According to GGA-PBE, Hf3ZrCN3 (R3m) has a unit cell volume (hexagonal axes, Z = 3) of 288.6 Å³ and a volume per atom of 12.03 Å³.

According to GGA-PBEsol, hexagonal BaNi2Cu3 (P6/mmm) has a unit cell volume (Z = 1) of 90.91 Å³.

At the GGA-PBEsol level, tetragonal K3W4O12 (P4/mmm) shows a unit cell volume (Z = 1) of 235.0 Å³ and a volume per atom of 12.37 Å³.

According to r²SCAN, Y3Pt2 (R-3) has a unit cell volume (hexagonal axes, 45 atoms) of 1095 Å³.

At the r2SCAN+rVV10 level, cubic CoSn3F3 (Pm-3m) shows a unit cell volume (Z = 1) of 119.1 Å³.

At the GGA-PBE level, monoclinic Ge4SSeTe2 (C2/m) shows a unit cell volume of 387.1 Å³ and a number of atoms in the cell of 16.

According to GGA-PBEsol, tetragonal Zn2GeO4 (I-42d) has a unit cell volume (Z = 4) of 338.0 Å³.

According to MACE-MPA-0 (machine-learned potential), Hf2ZrNbO8 (Pmm2) has a unit cell volume (12 atoms) of 135.5 Å³ and a volume per atom of 11.30 Å³.

According to r2SCAN+rVV10, CaLaCoCu (C2) has a unit cell volume of 177.9 Å³ and a number of formula units Z of 2.

According to Stillinger-Weber (force field), hexagonal ZnTe (P63mc) has a unit cell volume (4 atoms) of 113.5 Å³.

According to PET-MAD-S 1.6 (machine-learned potential), orthorhombic ZrP2S6 (Fdd2) has a unit cell volume of 2015 Å³ and a number of atoms in the cell of 72.

According to mBEEF, rhombohedral HgAl2Se2 (R-3m) has a unit cell volume (hexagonal axes) of 458.4 Å³ and a number of formula units Z of 3.

At the r²SCAN level, AgO (P42/mmc) shows a unit cell volume (Z = 2) of 58.07 Å³ and a volume per atom of 14.52 Å³.

According to r2SCAN+U, orthorhombic NiTa2O6 (Pbcn) has a unit cell volume (36 atoms) of 403.6 Å³.

At the r²SCAN level, hexagonal Mn2SeS (P-6m2) shows a unit cell volume of 73.44 Å³ and a number of formula units Z of 1.

At the GGA-PBE level, orthorhombic ZrCrFe (Amm2) shows a unit cell volume (Z = 8) of 350.4 Å³.

According to HSE06, Rb2ZrClI3Br2 (Cm) has a unit cell volume of 738.0 Å³, a number of formula units Z of 2 and a volume per atom of 41.00 Å³.

According to CHGNet 0.3.0 (machine-learned potential), 2H-SiC (P63mc) has a unit cell volume of 42.05 Å³ and a number of atoms in the cell of 4.

At the r2SCAN+rVV10 level, FeSi-type RuSi (P213) shows a unit cell volume (8 atoms) of 103.4 Å³ and a volume per atom of 12.93 Å³.

According to GGA-PBE, CaNi2Ga9 (P6/mmm) has a unit cell volume (12 atoms) of 214.8 Å³.

According to r²SCAN, monoclinic ZnSi2O5 (P21) has a unit cell volume (Z = 4) of 430.4 Å³.

At the r2SCANh level, orthorhombic Li3ZnAlS4 (Pna21) shows a unit cell volume of 656.3 Å³ and a number of formula units Z of 4.

At the r²SCAN level, monoclinic NaReSiO6 (P2/c) shows a unit cell volume of 975.6 Å³ and a number of atoms in the cell of 72.

At the r²SCAN level, rhombohedral Ni2Bi3 (R-3c) shows a unit cell volume (hexagonal axes, Z = 6) of 665.4 Å³ and a volume per atom of 22.18 Å³.